Simulation summary

BaCuF4 (P4/mbm) by r²SCAN -> magnetic moment per atom 0.17 μ_B/atom
CaPd2In (Fm-3m) by r²SCAN -> magnetic moment per atom 0.00 μ_B/atom